We ran DFT-PBEsol on rhombohedral Hg₃Cd₅S₈ (R3m) and found that its volume is 25 Å³/atom.
When orthorhombic FrHoCdSe₃ (Cmcm) is calculated with r2SCAN+rVV10, the VB1–VB2 splitting is 0.00 eV.
When a (001)-oriented surface of D022 NbGa₃ (outermost layer 2 Ga, subsurface NbGa) is calculated with DFT-r2SCAN, the work function Φ is 4.6 eV.
We ran DFT-r2SCAN on rhombohedral CoNi₃ (R3̄m) and found that its ΔHf is 0.0 eV per atom.
We ran DFT-HSE06 on cubic strontium metasilicate (SrSiO₃) (Pm3̄m) (pressurized to 10 GPa) and found that its computed electronic band gap is 5.4 eV.
We ran r2SCAN+rVV10 on the Pt (100)–1L-WS₂ interface and found that its unrelaxed W_sep is 1.50 J/m2, its interlayer spacing at the contact is 2.26 Å, its work function Φ of the contact is 5.83 eV and its vacuum level shift on adding the 2D layer is -0.989 eV.
When rhombohedral yttrium iodide (YI₃) (R3̄) is calculated with r2SCAN+rVV10, the closest Y–I contact distance is 3.03 Å.
When rhombohedral In₃AlP₄ (R3̄m) (ε_[0001] = +3%, uniaxial) is calculated with PET-OMat-S (machine-learned potential), the volume is 20 Å³/atom.
When a Sb_Bi center in trigonal PtAgBi₂ (P3̄m1) (1/18 substitution) is calculated with AM05, the mean density of states in a window of roughly ±0.4 eV centred on EF is 0.380 states/eV per atom.
When orthorhombic La₆Zn₅Sn (Cmmm) is calculated with DFT-r2SCAN, the Sn 5s PDOS per atom integrated over occupied states is 1.4, the occupied Sn 5s band center relative to the Fermi level is -7.17 eV, the Sn 5p PDOS per atom integrated over occupied states is 2.9 and the occupied Sn 5p band center relative to the Fermi level is -1.70 eV.
We ran DFT-r2SCAN on MnPt3Zn (C2/c) and found that its abs(CQ) for Zn is 7.75 MHz and its maximum zinc nuclear quadrupole resonance (NQR) frequency is 2.32 MHz.
When orthorhombic HfZr₂ (Pnma) is calculated with DFT-r2SCAN, the Hf 5d PDOS per atom integrated over occupied states is 3.0, the occupied Hf 5d band center relative to the Fermi level is -1.62 eV, the Zr 4d PDOS per atom integrated over occupied states is 3.1 and the occupied Zr 4d band center relative to the Fermi level is -1.62 eV.
When WGa2 (R-3m) is calculated with RPA@r2SCAN, the ΔHf is 0.5 eV per atom.
When monoclinic arsenic tritelluride (temperature: 300) is calculated with r2SCAN+rVV10, the lattice thermal conductivity along the c axis at 300 K (BTE, r2SCAN) is 0.97 W m-1 K-1. In the lab, it shows a thermal conductivity of 2.5 W/(m K) (298 K).
When orthorhombic ZnSnS (Cmcm) (pressurized to 1 GPa) is calculated with r2SCAN+rVV10, the mean density of states in a window of roughly ±0.2 eV centred on EF is 0.237 states/eV per atom.
When a (010)-oriented surface of monoclinic PrRuSi₂ (P2₁/m) (film 4.1 angstroms in thickness) is calculated with vdW-DF2, the work function Φ is 3.8 eV.